Crystal; Symmetry; Case; measured; Method; Remark; Result
Ta₄MoS₈; No. 194; -; -; r²SCAN; -; "energy above the convex hull 0.0 meV per atom; cohesive energy per atom 5.90 eV per atom; density of states at the Fermi energy 0.13 per eV per atom; unrenormalised electronic heat capacity coefficient 4.0 mJ/(mol K²); D_calc 7.54 g cm⁻³; DFT+SOC formation energy -1.192 eV per atom"
Sc₃Co₂Sn₃; No. 63; -; -; r²SCAN; -; "energy above the convex hull 64 meV per atom; cohesive energy per atom 4.38 eV per atom; density of states at the Fermi energy 0.43 per eV per atom; unrenormalised electronic heat capacity coefficient 8.08 mJ/(mol K²); D_calc 6.49 g cm⁻³; DFT+SOC formation energy -0.467 eV per atom"
SrCaPt₂Zn; No. 44; -; -; r²SCAN; -; "energy above the convex hull 11 meV per atom; cohesive energy per atom 4.23 eV per atom; density of states at the Fermi energy 0.43 per eV per atom; unrenormalised electronic heat capacity coefficient 5.05 mJ/(mol K²); D_calc 8.75 g cm⁻³; DFT+SOC formation energy -0.852 eV per atom"
WMoNi₆; No. 25; -; -; r²SCAN; -; "energy above the convex hull 0.0 meV per atom; cohesive energy per atom 5.25 eV per atom; density of states at the Fermi energy 0.68 per eV per atom; unrenormalised electronic heat capacity coefficient 12.72 mJ/(mol K²); D_calc 11.35 g cm⁻³; DFT+SOC formation energy -0.059 eV per atom"
melt-quenched amorphous Al-Zr-Si-Li-O (cation ratio Al:Zr:Si:Li = 73:10:9:8); -; -; -; r²SCAN+rVV10; a learned potential made the glass; "vibrational entropy at room temperature 1.67 k_B per atom; zero-point vibrational energy (ZPVE) 89.3 meV per atom"
wurtzite ZnO; -; -; heat capacity 40.25 J/(mol K) (zincite, 298 K); r²SCAN, harmonic, at constant volume; -; molar heat capacity at constant volume at 298 K (harmonic, r²SCAN) 39.8 J/(mol K)
Ti₃V₂MoB₁₂; No. 191; -; -; a learned potential, quasi-harmonic to first order, at constant pressure, without any electrons' part, on a structure that the potential relaxed and DFT didn't; -; heat capacity at constant pressure at 300 K by a learned potential 274 J/(mol K)
CaScNi2As2; P63/mmc; -; -; r²SCAN; -; "energy above the convex hull 22 meV per atom; cohesive energy per atom 4.50 eV per atom; density of states at the Fermi energy 0.39 per eV per atom; unrenormalised electronic heat capacity coefficient 5.46 mJ/(mol K²); D_calc 5.70 g cm⁻³"
Sr₃AlO₄F; No. 140; -; -; r²SCAN; -; "50 K vibrational entropy 17.1 J/(mol K); 100 K vibrational entropy 63.0 J/(mol K); 200 K vibrational entropy 151.2 J/(mol K); 298 K vibrational entropy 218.7 J/(mol K); 600 K vibrational entropy 359.1 J/(mol K); 1000 K vibrational entropy 468.9 J/(mol K)"
Pd₂PtTeS₄Se; No. 1; -; -; PBEsol+DMFT; -; electronic heat capacity coefficient 8.253 mJ/(mol K²)
SrPdGe2; Cmcm; -; -; r²SCAN; -; "energy above the convex hull 18 meV per atom; cohesive energy per atom 4.08 eV per atom; density of states at the Fermi energy 0.44 per eV per atom; unrenormalised electronic heat capacity coefficient 4.20 mJ/(mol K²); D_calc 6.48 g cm⁻³"
VCr; No. 221; -; -; r²SCAN; -; "direction-averaged CLTE at room temperature 7.049 ppm/K; mean Gruneisen parameter ⟨γ⟩ (300 K) 1.633; heat capacity at room temperature under constant pressure 45.94 J/(mol K); entropy (298.15 K) 47.12 J/(mol K)"
TiCrAs; No. 62; -; -; r²SCAN; -; "energy above the convex hull 48 meV per atom; cohesive energy per atom 4.34 eV per atom; density of states at the Fermi energy 0.24 per eV per atom; unrenormalised electronic heat capacity coefficient 1.71 mJ/(mol K²); D_calc 6.47 g cm⁻³"
SrSc₃(BO₃)₄; No. 155; -; -; r²SCAN; -; "isochoric molar heat capacity at 50 K 44 J/(mol K); isochoric molar heat capacity at 100 K 136 J/(mol K); isochoric molar heat capacity at 200 K 258 J/(mol K); isochoric molar heat capacity at 298 K 330 J/(mol K); isochoric molar heat capacity at 600 K 430 J/(mol K); isochoric molar heat capacity at 1000 K 470 J/(mol K)"
Pd5PbAs; P4/mmm; -; -; r²SCAN, quasi-harmonic to first order, at constant pressure, with the electrons' part, if any; -; r2SCAN isobaric heat capacity at room temperature 176.4 J/(mol K)
Cs₂LiNd(BO₃)₂; No. 57; -; -; r²SCAN; -; "50 K vibrational entropy 38 J/(mol K); 100 K vibrational entropy 102 J/(mol K); 200 K vibrational entropy 204 J/(mol K); 298 K vibrational entropy 282 J/(mol K); 600 K vibrational entropy 449 J/(mol K); 1000 K vibrational entropy 589 J/(mol K)"
Hf4MnCo3; Pmmm; -; -; r²SCAN; -; "energy above the convex hull 38 meV per atom; cohesive energy per atom 5.66 eV per atom; density of states at the Fermi energy 0.36 per eV per atom; unrenormalised electronic heat capacity coefficient 6.72 mJ/(mol K²); D_calc 12.47 g cm⁻³; DFT+SOC formation energy -0.318 eV per atom"
Mg₁₅In₄Ga; No. 123; -; -; r²SCAN; -; "energy above the convex hull 12 meV per atom; cohesive energy per atom 2.01 eV per atom; density of states at the Fermi energy 0.40 per eV per atom; unrenormalised electronic heat capacity coefficient 18.8 mJ/(mol K²); D_calc 3.40 g cm⁻³"
MgPt5Ge; P4/mmm; -; -; r²SCAN; -; "energy above the convex hull 0.0 meV per atom; cohesive energy per atom 5.40 eV per atom; density of states at the Fermi energy 0.60 per eV per atom; unrenormalised electronic heat capacity coefficient 9.87 mJ/(mol K²); D_calc 16.06 g cm⁻³; DFT+SOC formation energy -0.510 eV per atom"
Ni₅CuGeSi; No. 123; element: Ge; -; a learned potential, harmonic, at constant volume, without any electrons' part, on a structure that the potential relaxed and DFT didn't; -; harmonic heat capacity at 298 K by a learned potential 182.4 J/(mol K)
CsCl-type ErCd; -; -; -; r²SCAN; -; "isochoric molar heat capacity at 50 K 31.2 J/(mol K); isochoric molar heat capacity at 100 K 43.8 J/(mol K); isochoric molar heat capacity at 200 K 48.2 J/(mol K); isochoric molar heat capacity at 298 K 49.2 J/(mol K); isochoric molar heat capacity at 600 K 49.6 J/(mol K); isochoric molar heat capacity at 1000 K 49.8 J/(mol K)"
Ca₃BiP; No. 10; -; -; r²SCAN+rVV10; -; "energy above the convex hull 64 meV per atom; cohesive energy per atom 3.71 eV per atom; density of states at the Fermi energy 0.014 per eV per atom; unrenormalised electronic heat capacity coefficient 0.15 mJ/(mol K²); D_calc 3.95 g cm⁻³; DFT+SOC formation energy -1.146 eV per atom"
Hf₂GeN₄; No. 62; -; -; PET-OMat, harmonic, on a structure that the potential relaxed and DFT didn't; -; "edge ratio ν_high/ν_low of the lowest-lying vibrational band gap predicted by an ML potential (1 for a gapless spectrum) 1.13; zero-point energy from a machine-learned potential 70.8 meV per atom; vibrational entropy at 298 K from a machine-learning potential 128.8 J/(mol K)"
ScIrGe; No. 62; element: Ge; -; a learned potential, harmonic, at constant volume, on a structure that the potential relaxed and DFT didn't; -; harmonic heat capacity at 298 K by a learned potential 69.3 J/(mol K)
Mo₃N; No. 167; on the lattice of Ti3N; -; PBEsol+DMFT; -; electronic heat capacity coefficient 8.428 mJ/(mol K²)
VCo₃Al₂; No. 123; +2.4% uniaxial strain along [001], other dimensions held; -; PBEsol+DMFT; -; electronic heat capacity coefficient 31.488 mJ/(mol K²)
AgRhSe2; R-3m; -; -; PBEsol+DMFT; -; electronic heat capacity coefficient 0.640 mJ/(mol K²)
SrInN; No. 63; -; -; PET-MAD, harmonic, at constant volume, on a structure that the potential relaxed and DFT didn't; -; harmonic heat capacity at 298 K by a learned potential 66.9 J/(mol K)
Sc5Mg2Ni2Cu; P4/mbm; -; -; r²SCAN; -; "energy above the convex hull 15 meV per atom; cohesive energy per atom 3.94 eV per atom; density of states at the Fermi energy 0.63 per eV per atom; unrenormalised electronic heat capacity coefficient 14.8 mJ/(mol K²); D_calc 3.88 g cm⁻³"
TiAgAl₂; No. 187; -; -; GGA-PBEsol; -; "lowest q = 0 optical phonon frequency ν_opt (minus sign if imaginary) 93.05 cm-1; direction-averaged CLTE at room temperature 12.60 ppm/K; basal-plane linear expansion coefficient α_⊥ at room temperature 14.25 ppm/K; CTE ∥ c at room temperature 9.295 ppm/K; mean Gruneisen parameter ⟨γ⟩ (300 K) 1.796; heat capacity at room temperature under constant pressure 95.00 J/(mol K)"
melt-quenched amorphous silicon-tellurium (34 at.% Si and 66 at.% Te); -; -; -; r²SCAN+rVV10; a learned potential made the glass; "vibrational entropy at room temperature 4.91 k_B per atom; zero-point vibrational energy (ZPVE) 31.4 meV per atom"
SrIrAs; I41md; -; -; r²SCAN; -; "energy above the convex hull 77 meV per atom; cohesive energy per atom 4.75 eV per atom; density of states at the Fermi energy 0.48 per eV per atom; unrenormalised electronic heat capacity coefficient 3.39 mJ/(mol K²); D_calc 8.66 g cm⁻³; DFT+SOC formation energy -0.810 eV per atom"